DFT results

Calculations on Ag2PdSn (Pmmn) with PBEsol yield a conventional cell volume of 137.3 Å³ and a number of formula units Z of 2.
With MEAM (force field), we obtain for Mn3FeNi2 (P4/mmm, no. 123) (remark: doubtful: it relaxed to a cell whose proportions differ from the given one's by over 8%) a conventional cell volume of 70.79 Å³ and a number of formula units Z of 1.
Calculations on LaIrNi (Imma, no. 74) with MACE-MPA-0 (machine-learned potential) yield a conventional cell volume (12 atoms) of 215.6 Å³ and a volume per atom of 17.97 Å³.
With BLYP, we obtain for LaAlF6 (Fm-3m, no. 225) a conventional cell volume (Z = 4) of 595.0 Å³.
With optB88-vdW, we obtain for Pb3C2Ge (Imm2, no. 44) a conventional cell volume (Z = 2) of 290.9 Å³.
Calculations on CsPS3 (Immm, no. 71) with SevenNet-0 (machine-learned potential) yield a conventional cell volume (Z = 4) of 692.1 Å³.
Calculations on BaHgSe2 (Pmc2_1, no. 26) with r2SCAN+rVV10 yield a conventional cell volume of 502.6 Å³ and a number of atoms in the cell of 16.
With PET-OMat-S (machine-learned potential), we obtain for BiRuO3 (R3c, no. 161) a conventional cell volume (hexagonal axes, 30 atoms) of 370.7 Å³ and a volume per atom of 12.36 Å³.